Crystal & Space group & System & Theory & Remark & Result \\
\hline
amorphous Y2O3 & - & Gd on Y's site, mean over sites & r2SCAN meta-GGA & the same calculation in HSE06 failed its lab check; a learned potential made the glass & transition level above valence band (+1/0) -0.03 eV; transition level above valence band (0/-1) 4.00 eV \\
monoclinic ordered Cd$_{0.875}$Hg$_{0.125}$Se$_{0.875}$Te$_{0.125}$ & Cm & neutral Cd monovacancy (site 2 of 7), supercell of 32 atoms & AM05 & - & calculated widest gap near the Fermi level 0.574 eV; calculated gap between filled and empty levels 0.000 eV \\
orthorhombic Sr$_2$CaAs$_2$ & Ibam & p-type conduction & r2SCAN + SOC & - & highest power factor over relaxation time (with a coefficient of at least 100 microvolt per K, 300 K) 5.8 ×10¹⁰ W/(m K² s) \\
cubic PtLiAgSb & F$\bar{4}$3m & - & HSE06 hybrid DFT & - & volume 17.0 Å³/atom \\